Calculated properties

AgAlSnS4 in I-4, tetragonal, +0.8% biaxial strain in the (001) plane by DFT (LDA) → elastic strain energy 0.267 meV/atom, direction-averaged in-plane stress σ_ip (positive for tension) 0.270 GPa
Mg2In4AlZnSn4 in I222, orthorhombic, -1.5% biaxial strain in the (010) plane by DFT (r2SCAN) (remark: doubtful) → elastic strain energy 3.602 meV/atom
Ta2Co in I4/mcm, tetragonal, -1% biaxial strain in the (110) plane by DFT (r2SCAN) → elastic strain energy 3.032 meV/atom, direction-averaged in-plane stress σ_ip (positive for tension) -3.245 GPa
In3GaP3As in Amm2, orthorhombic, +1% biaxial strain in the (001) plane by DFT (PBEsol) → elastic strain energy 1.411 meV/atom, direction-averaged in-plane stress σ_ip (positive for tension) 0.907 GPa
BaAg2SiSe4 in I-42m, tetragonal, +1% biaxial strain in the (001) plane by DFT (r2SCAN) → elastic strain energy 1.315 meV/atom, direction-averaged in-plane stress σ_ip (positive for tension) 0.803 GPa
anatase (TiO2), +0.8% biaxial strain in the (001) plane by DFT (LDA) → elastic strain energy 1.332 meV/atom, direction-averaged in-plane stress σ_ip (positive for tension) 2.466 GPa
YPb2SbO6 in C2/m, +4.5% shear strain between [001] and [010] by MACE-MPA-0 (machine-learned potential) → elastic strain energy 5.485 meV/atom, shear stress τ 2.643 GPa
Ca2Pd3AgGa4 in P-4m2, tetragonal, +1% biaxial strain in the (001) plane by DFT (PBEsol) (remark: doubtful) → elastic strain energy 0.473 meV/atom
Sc3Sb2Se in Immm, orthorhombic, -3.6% uniaxial strain along [100] by PET-OMAD-S (machine-learned potential) → elastic strain energy 7.823 meV/atom, applied uniaxial stress (σ > 0 for tension) -2.998 GPa
alpha-Ga2O3 in R-3c, rhombohedral, +1.5% uniaxial strain along [1-100] by PET-OMat-S (machine-learned potential) → elastic strain energy 1.743 meV/atom, applied uniaxial stress (σ > 0 for tension) 3.665 GPa
HfSeTe in P3m1, trigonal, +1% biaxial strain in the (0001) plane by optB88-vdW → elastic strain energy 1.526 meV/atom, direction-averaged in-plane stress σ_ip (positive for tension) 1.016 GPa
orthorhombic SiSe2, +3% biaxial strain in the (001) plane, other dimensions held by rev-vdW-DF2 → elastic strain energy 2.900 meV/atom, direction-averaged in-plane stress σ_ip (positive for tension) 0.603 GPa
AlSiP in P3m1, -4.5% biaxial strain in the (0001) plane by PET-MAD-S 1.6+D3(BJ) (machine-learned potential) → elastic strain energy 53.53 meV/atom, direction-averaged in-plane stress σ_ip (positive for tension) -10.16 GPa
bcc Ag, +2.4% uniaxial strain along [001] by DFT (LDA) (remark: doubtful) → elastic strain energy -2.995 meV/atom
MgInAlTe4 in I-4, tetragonal, -2% uniaxial strain along [100] by DFT (r2SCAN) → elastic strain energy 1.063 meV/atom, applied uniaxial stress (σ > 0 for tension) -0.484 GPa
ZrSi2C3 in Imm2, orthorhombic, -3.6% biaxial strain in the (100) plane, other dimensions held by PET-MAD-S 1.6 (machine-learned potential) → elastic strain energy 48.25 meV/atom, direction-averaged in-plane stress σ_ip (positive for tension) -19.29 GPa
ZnHgSSe in P3m1, trigonal, -1.5% biaxial strain in the (10-10) plane by DFT (PBEsol) → elastic strain energy 3.547 meV/atom, direction-averaged in-plane stress σ_ip (positive for tension) -1.435 GPa
ScSiGeTaO8 in I-4m2, tetragonal, +1.6% biaxial strain in the (001) plane by PET-MAD-S 1.6 (machine-learned potential) → elastic strain energy 6.218 meV/atom, direction-averaged in-plane stress σ_ip (positive for tension) 5.619 GPa
Ga3TeSe2 in Cm, +0.5% biaxial strain in the (001) plane by PET-OMAD-S+D3(BJ) (machine-learned potential) → elastic strain energy 0.282 meV/atom, direction-averaged in-plane stress σ_ip (positive for tension) 0.359 GPa
chalcopyrite ZnSnN2, +1% biaxial strain in the (001) plane by DFT (r2SCAN) → elastic strain energy 1.397 meV/atom, direction-averaged in-plane stress σ_ip (positive for tension) 1.643 GPa
Sr2AlNbO6 in I4/m, tetragonal, +2.4% uniaxial strain along [110] by MACE-MPA-0+D3(BJ) (machine-learned potential) → elastic strain energy 4.620 meV/atom, applied uniaxial stress (σ > 0 for tension) 4.998 GPa
SrCa2SSe2 in Immm, -3.6% biaxial strain in the (001) plane, other dimensions held by DFT (r2SCAN) → elastic strain energy 29.96 meV/atom, direction-averaged in-plane stress σ_ip (positive for tension) -5.428 GPa
BaAg2TiF8 in P2/m, monoclinic, -1.5% biaxial strain in the (100) plane by DFT (r2SCAN) → elastic strain energy 2.050 meV/atom, direction-averaged in-plane stress σ_ip (positive for tension) -1.418 GPa
V4Ru8Ga3Si in Pmmm, orthorhombic, -1% uniaxial strain along [010] by PET-OMat-S (machine-learned potential) → elastic strain energy 1.103 meV/atom, applied uniaxial stress (σ > 0 for tension) -2.621 GPa